rhombohedral NaCdCl3 (No. 148); MACE-MPA-0 (machine-learned potential); compression modulus 24 GPa
tetragonal ZnMn3Al8O16 (No. 115); r2SCAN+U; compression modulus 203 GPa
orthorhombic CrFe2Ni6 (No. 69); r²SCAN; compression modulus 189 GPa
orthorhombic FeCoP (No. 62); r²SCAN; compression modulus 192 GPa
Ti2FeZn3 (P63/mmc); r²SCAN; compression modulus 120 GPa
SrRhAsO6 (P312); r²SCAN; compression modulus 113 GPa
LiVO2(OH)2 (P21); r2SCAN+rVV10; compression modulus 35 GPa
NaTa11B4Bi2 (I-4m2); r²SCAN; compression modulus 126 GPa
tetragonal ZrAl2Si (No. 139); r²SCAN; compression modulus 118 GPa
tetragonal CdSb2 (No. 92); r2SCAN+rVV10; compression modulus 40 GPa
YZrRu6B4 (Pmmm); r²SCAN; compression modulus 251 GPa
tetragonal Rb2CaBr4 (No. 139); r2SCAN+rVV10; compression modulus 18 GPa
TaTiNb4Si4 (P4/m); PET-OMat-S (machine-learned potential); compression modulus 185 GPa
rhombohedral Ga7P4Sb3 (No. 160); PET-OMat-S (machine-learned potential); compression modulus 57 GPa
KNa4F5 (R-3m); PET-MAD-S 1.6 (machine-learned potential); compression modulus 47 GPa
rhombohedral manganese ferrite (No. 148); r2SCAN+U; compression modulus 111 GPa; vs lab value: MnFe2O4 (spinel, Fd-3m): bulk modulus = 185 GPa
cubic ZrAgZn2 (No. 225); r²SCAN; compression modulus 115 GPa
C23H12F3NO6Te4 (P-1); rVV10; compression modulus 12 GPa
cubic tristrontium silicate (No. 205); GGA-PBEsol; compression modulus 95 GPa
tetragonal NaSr5Ca2MnMo7O32 (No. 81); r2SCAN+rVV10; compression modulus 73 GPa
orthorhombic ScSbS2F2 (No. 31); HSE06+D3(BJ); compression modulus 27 GPa
tetragonal MoFeRhPt (No. 119); r²SCAN; compression modulus 251 GPa
In5Bi (R32); GGA-PBEsol; compression modulus 44 GPa
triclinic CaB2ZrS3O3 (No. 1); HSE06; compression modulus 59 GPa
La8SbAs3Te4 (R-3m); r2SCAN+rVV10; compression modulus 64 GPa
tetragonal BeCdSi2As4 (No. 82); r²SCAN; compression modulus 75 GPa
monoclinic CuMnIrO6 (No. 15); r2SCAN+U; compression modulus 145 GPa
NiAu5Pd2 (C222); EAM (force field); compression modulus 172 GPa
tetragonal MnSn2O6 (No. 136); r²SCAN; compression modulus 219 GPa
LaPdGa2 (Cmmm); r²SCAN; compression modulus 90 GPa
AgInSe2 (Pna21); r2SCAN+rVV10; compression modulus 53 GPa; vs lab value: AgInSe2 (chalcopyrite, I-42d): bulk modulus = 42 GPa
Mg3ZnGa2Al3 (P-62m); GGA-PBEsol; compression modulus 64 GPa